DFT results

formula, symmetry, functional, remark, result
tetragonal SnBe₁₅Ge₁₆P₃₂, "P4̄, No. 81", HSE06, -, cell volume 1129 Å³; number of formula units Z 1
rhombohedral Ag₂CaLi₂P₂, "R3̄m, No. 166", PET-OMAD-S (machine-learned potential), -, cell volume (hexagonal axes) 353.7 Å³; number of formula units Z 3; volume per atom 16.84 Å³
TlLuTe2, R-3m, r2SCAN+rVV10, -, cell volume (hexagonal axes) 395.5 Å³; number of atoms in the cell 12; volume per atom 32.96 Å³
tetragonal YGe₂NbO₈, "I4̄, No. 82", MACE-MPA-0 (machine-learned potential), -, cell volume (Z = 2) 264.7 Å³
trigonal AlCuPt, "P3̄m1, No. 164", r2SCAN-L, -, cell volume (Z = 2) 83.15 Å³
Bi2Se2S, Pnma, r2SCAN, -, cell volume (Z = 4) 561.6 Å³
tetragonal chromium monoboride, "I4₁/amd, No. 141", PBEsol, -, cell volume (16 atoms) 130.1 Å³; volume per atom 8.129 Å³
rhombohedral Ni₄ZrSc₃, "R3̄m, No. 166", r2SCAN, -, cell volume (hexagonal axes) 379.4 Å³; number of formula units Z 3
tetragonal Cu₂AcSrF₈, "I4̄, No. 82", r2SCAN, -, cell volume (Z = 2) 367.2 Å³
BiBr3, R-3, LDA, -, cell volume (hexagonal axes) 785.4 Å³; number of atoms in the cell 24
KLi4Br5, R-3m, r2SCAN+rVV10, -, cell volume (hexagonal axes) 681.0 Å³; number of formula units Z 3
orthorhombic Al₅Ti₃, "Pmmm, No. 47", EAM (force field), -, cell volume (8 atoms) 137.9 Å³
MgZnS2, R3m, r2SCAN, -, cell volume (hexagonal axes) 252.5 Å³; number of atoms in the cell 12
YScAl2N4, P4mm, PBEsol, -, cell volume (8 atoms) 87.28 Å³
trigonal Mg₂HgS₃, "P3m1, No. 156", PBEsol, -, cell volume 141.0 Å³; number of atoms in the cell 6
ScSbNi2O6, R3, HSE06, not the ground state, cell volume (hexagonal axes) 324.5 Å³; number of atoms in the cell 30; volume per atom 10.82 Å³
tetragonal BiCa₄Te₂Br, "I4/mmm, No. 139", r2SCAN, -, cell volume 516.9 Å³; number of atoms in the cell 16; volume per atom 32.31 Å³
δ-Pd₂Al₃, -, PBEsol, -, cell volume (Z = 1) 78.90 Å³
hexagonal Al₉Ni₂Ta₂Hf₆, "P6̄m2, No. 187", r2SCAN, -, cell volume 316.0 Å³; number of atoms in the cell 19
3C-silicon carbide, -, PBE, -, cell volume 83.99 Å³; number of atoms in the cell 8; volume per atom 10.50 Å³
monoclinic Co₃YO₆, "C2/m, No. 12", r2SCAN, -, cell volume 214.6 Å³; number of atoms in the cell 20; volume per atom 10.73 Å³
orthorhombic Cs₂SeS, "Imm2, No. 44", r2SCAN+rVV10, -, cell volume 355.4 Å³; number of formula units Z 2
orthorhombic ZnAg₂SiSe₄, "Pmn2₁, No. 31", PBEsol, -, cell volume (Z = 2) 375.1 Å³
monoclinic AuAgSiSSe₂, "P2₁, No. 4", r2SCAN, "doubtful: the cells may differ in a second way, such as a distortion that only some of them made, so their differences needn't come from the stated change", cell volume (Z = 2) 311.9 Å³; volume per atom 25.99 Å³
triclinic Y₂Te₅O₁₃, "P1̄, No. 2", HSE06, -, cell volume 636.4 Å³; number of atoms in the cell 40
monoclinic Ga₃AlIn₂As₄Sb₂, "Cm, No. 8", PBEsol, -, cell volume (Z = 2) 637.3 Å³
La3Te2S, P-3m1, r2SCAN+rVV10, -, cell volume 184.3 Å³; number of formula units Z 1; volume per atom 30.71 Å³
rhombohedral PtMo₄, "R3̄m, No. 166", LDA, -, cell volume (hexagonal axes) 227.1 Å³; number of atoms in the cell 15; volume per atom 15.14 Å³
orthorhombic HfSeH₂, "Pmn2₁, No. 31", MACE-MPA-0 (machine-learned potential), -, cell volume (8 atoms) 95.75 Å³; volume per atom 11.97 Å³
orthorhombic Ga₂ZnMg, "Cmcm, No. 63", r2SCAN, -, cell volume 280.3 Å³; number of formula units Z 4; volume per atom 17.52 Å³
Rb2Cu2ZrS4, C2/m, HSE06, -, cell volume 398.8 Å³; number of formula units Z 2
orthorhombic FeNdB₃C, "Pbam, No. 55", PBE, -, cell volume 239.3 Å³; number of formula units Z 4; volume per atom 9.970 Å³